DFT results

r2SCAN+rVV10 shifted to the HSE06 gap run on tetragonal Ag₂Cs₃I₂Br₃ in No. 139 finished: calculated onset above band gap = 1.79 eV, onset of direct absorption at 10 per μm = 4.19 eV, direct absorption at 589 nm = 0.00 per μm, efficiency of an ideal solar cell 0.5 μm thick by direct absorption = 0.1 %
r2SCAN+rVV10 shifted to the HSE06 gap run on monoclinic CdAsCl in No. 11 finished: calculated onset above band gap = 0.42 eV, onset of direct absorption at 10 per μm = 3.07 eV, direct absorption at 589 nm = 4.5 per μm, efficiency of an ideal solar cell 0.5 μm thick by direct absorption = 16.5 %
r2SCAN+rVV10 shifted to the HSE06 gap run on monoclinic potassium neptunium plutonium sulfide K₂NpPu₂S₆ in No. 12 finished: calculated onset above band gap = 0.09 eV, onset of direct absorption at 10 per μm = 2.20 eV, efficiency of an ideal solar cell 0.5 μm thick by direct absorption = 21.6 %
r2SCAN shifted to the HSE06 gap + SOC run on trigonal AsTeAt in No. 156 finished: calculated onset above band gap = 0.21 eV, onset of direct absorption at 10 per μm = 0.87 eV, direct absorption at 589 nm = 63 per μm, efficiency of an ideal solar cell 0.5 μm thick by direct absorption = 15.8 %